Calculated properties

IrO₂(110)/SrO(100) interface
functional: r2SCAN+rVV10
remark: this method failed a lab check: work of separation
work of separation: 1.25 J/m²

LaCu₂(0001)/LuPd(111) interface
functional: r2SCAN+rVV10
work of separation: 2.68 J/m²
shortest distance across: 2.51 Å
contact potential: 0.371 eV

Ti₅Si₄(001)/Ba₂ZrS₄(001) interface
functional: r2SCAN+rVV10
remark: this method failed a lab check: work of separation
work of separation: 1.50 J/m²

YP(100)/BaAgP(10-10) interface
functional: r2SCAN+rVV10
remark: this method failed a lab check: work of separation
work of separation: 0.78 J/m²

Ag(001) on SrVO3(110) (cubic perovskite structure)
functional: r2SCAN+rVV10
work of separation: 0.75 J/m²
work of adhesion (at most twice the metal's surface energy): 0.75 J/m²
contact angle: 115 degrees
spacing: 2.08 Å

WSi₂(001)/NdTe(100) interface
functional: r2SCAN+rVV10
work of separation: 2.27 J/m²
shortest distance across: 3.12 Å
contact potential: 1.57 eV

In₂Ge₂O₇(010)/Sb₂Te₃(0001) interface
functional: r2SCAN+rVV10
work of separation: 0.48 J/m²
shortest distance across: 2.91 Å
interface dipole: 0.86 eV

Al(111)/TbPO₄(110) interface
functional: r2SCAN+rVV10
remark: this method failed a lab check: work of separation
work of separation: 0.558 J/m²

TmAu(110)/GaGeTe(0001) interface
functional: r2SCAN+rVV10
remark: this method failed a lab check: work of separation
work of separation: 0.84 J/m²

LaCuOS(102)/Bi₂In₄S₉(001) interface
functional: r2SCAN+rVV10
work of separation: 1.05 J/m²
shortest distance across: 2.12 Å
interface dipole: -1.01 eV

TiO₂(100) (P4₂/mnm)/cubic ZnS(110) interface
functional: r2SCAN+rVV10
work of separation: 0.35 J/m²
shortest distance across: 2.06 Å
interface dipole: -0.36 eV

Im-3m Nb(110) on R-3c GaBO3(10-11)
functional: r2SCAN+rVV10
remark: this method failed a lab check: work of separation
work of separation: 2.37 J/m²

KF(100)/SrO(100) interface
functional: r2SCAN+rVV10
work of separation: 0.884 J/m²
shortest distance across: 2.60 Å
interface dipole: -1.10 eV

LaCd(110)/Ca₃GeO(121) interface
functional: r2SCAN+rVV10
remark: this method failed a lab check: work of separation
work of separation: 1.16 J/m²

bilayer of AgC₂N₂H₂S₂Cl
functional: r2SCAN+rVV10
work of separation: 0.314 J/m²
shear stiffness: 15.7 GPa/nm
gap between the layers' outermost nuclei: 0.976 Å

Ni₃Se₂(10-11)/PbZrO₃(001) interface
functional: r2SCAN+rVV10
remark: this method failed a lab check: work of separation
work of separation: 0.86 J/m²